Calculated properties

Within r²SCAN+rVV10, Li2TlScI6 [R3] is found to have a calculated Eg of 2.20 eV.
Within hybrid DFT (HSE06), CuSiON [Pmc21] is found to have a calculated Eg of 2.24 eV.
Ru2Ga5Ge [Pnnm] was studied in DFT-PBEsol, where its calculated Eg equals 0.00 eV.
CsRbK2OI2 [I4mm] was studied in hybrid DFT (HSE06), where its calculated Eg equals 2.49 eV.